Calculated properties

r2SCAN+rVV10 predicts that K2SrNb2O7 in I4/mmm has a proportion of the equilibrium crystal habit covered by {001} faces of 58.6 %.